Computed values

| Compound | Space group | Case | Functional | Remark | Result |
|---|---|---|---|---|---|
| cubic Ca₆ZrS₈ | Fm3̄m | - | r2SCAN meta-GGA | - | energy of formation -2.33 eV per atom |
| orthorhombic Lu₃SnSe₂ | Immm | spin-orbit: if heavy | the Boltzmann equation for a metal (r²SCAN, scaled by Ziman's formula, with PBEsol's spin-orbit correction) | - | phonon-limited resistivity at 77 K by Ziman's formula in r2SCAN, with any correction for spin-orbit coupling 4.84 μΩ cm |
| cubic TiW₇ | Im3̄m | - | r2SCAN meta-GGA | - | volume 15.8 Å³ per atom |
| trigonal Cs₃AcNp₂O₉ | P3̄m1 | - | r2SCAN meta-GGA | - | calculated least direct gap 2.04 eV; calculated band gap with spin-orbit coupling 1.67 eV |
| cubic HfS₂ | Fd3̄m | - | r2SCAN meta-GGA | - | mean on site force constant (Hf) 182 N/m; mean on site force constant (S) 135 N/m |
| amorphous Ge₁₆Ga₁₀Te₇₄ | - | - | HSE06 hybrid DFT | a learned potential made the glass | calculated gap without tail states 1.199 eV |
| monoclinic SnNb₂O₆ | C2/c | - | B3LYP | - | calculated least direct gap 3.39 eV |
| Mg2ZnP2 | P3m1 | - | r²SCAN with spin–orbit coupling | - | undoped conductivity over relaxation time (a, 900 K) 0.0030 ×10¹⁸ per Ω m s; undoped conductivity over relaxation time (c, 900 K) 0.0029 ×10¹⁸ per Ω m s |
| triclinic AgMnInTe₃ | P1 | -1.5% equibiaxial strain in (100) | PET-OMat-S (machine-learned potential) | - | highest zone-centre vibration of the computed cell 191.4 cm⁻¹; energy relative to the unstrained cell 2.023 meV/atom; mean in-plane stress, positive in tension -0.631 GPa |
| monoclinic GaAl₂N₂P | Cm | - | r2SCAN meta-GGA | - | lowest optical phonon at the zone centre (negative if imaginary) 168.2 cm⁻¹ |
| orthorhombic MgScRhO₄ | Imma | at a temperature of 300 K | r2SCAN meta-GGA | - | lattice thermal conductivity (a) 36 W/(m K); lattice thermal conductivity (b) 43 W/(m K); lattice thermal conductivity (c) 32 W/(m K) |
| amorphous 34.2Ta₂O₅-33.6BaO-22.8SiO₂-9.4ZrO₂ (mol%) | - | - | r²SCAN+rVV10 | a learned potential made the glass | density 6.242 g/cm³; Young's modulus 71.019 GPa; mean coordination of the cations 6.005; mean bond length 2.221 Å; formation energy -3.179 eV/atom |